compound, symmetry, case, method, remark, result
Ag7Cu2, R-3, "Ni substituting for Cu, 1 in 8", PBEsol, -, mean density of states in a window of roughly ±0.4 eV centred on EF 0.292 states/eV per atom
Ba3Ag, Immm, -, r2SCAN, -, maximum ρλ over the transport axes 63.7 ×10⁻¹⁶ Ω m²; current spin polarization 26 %
RbIr(PO4)2, R-3, -, r2SCAN, -, enthalpy of formation -1.9 eV atom⁻¹
tin monoxide, Pca21, -, r²SCAN+rVV10 and r²SCAN, -, average ħω_LO 55 meV
In3O3(PO4), R3m, -, HSE06, -, "calculated smallest direct band-gap energy Eg,dir 3.85 eV; bandgap calculated with spin–orbit coupling (SOC) 3.84 eV"
C24H32N10O10Zn, P-1, -, r²SCAN+rVV10, -, E above hull 154 meV per atom; E_coh per atom 4.78 eV atom⁻¹; mass per unit volume 1.65 g cm⁻³
1L-PdS2/1L-WTeS, -, -, r²SCAN+rVV10, -, Eb 16.6 meV Å⁻²; interlayer spacing 3.21 angstrom; interfacial dipole shift -0.0511 eV
TiNbFeCo, F-43m, -, r2SCAN, -, reflectivity for light of wavelength 450 nm 52 %; reflectivity for light of wavelength 550 nm 54 %; reflectivity for light of wavelength 633 nm 54 %; reflectivity for light of wavelength 650 nm 53 %
CaHf(AsO4)2, C2/m, -, r2SCAN, -, elastic stiffness C46 10.8 GPa
Rb7O2I3, Cmmm, -, r²SCAN+rVV10, -, m*_DOS (electrons) 0.34 m₀; CB effective density of states at 300 K 5e+18 cm⁻³; E_CB2 − E_CB1 0.53 eV; valence-band hole effective mass 1.5 m₀; effective hole mass for density of states calculations 3.3 m₀; VB effective density of states at 300 K 1.5e+20 cm⁻³
Ga7P4Sb3, R3m, -, r²SCAN+D3(BJ)-ATM+SOC, doubtful: it includes the strain energy of another functional's geometry, enthalpy of formation -0.3 eV atom⁻¹
Na2InNpS4, P2/m, -, r2SCAN, -, calculated bandgap energy 0.1 eV
Fe13Ag3, P4/mmm, -, r2SCAN, -, mean atomic volume 13 Å³ per atom
Nb3ReSe8, Cm, -, r²SCAN+rVV10, -, E_exf 23.1 meV Å⁻²; E_exf per atom 77 meV per atom; ionization potential (IP) of the isolated layer 5.65 eV
Mn4Co3, R-3, "(3-2-12) surface, ending in Mn4Co3 over Mn4Co3", r2SCAN, -, tensile surface stress τ averaged over in-plane directions -0.8 N/m
KScSnF6, P3, -, r2SCAN, -, enthalpy of formation -3.3 eV atom⁻¹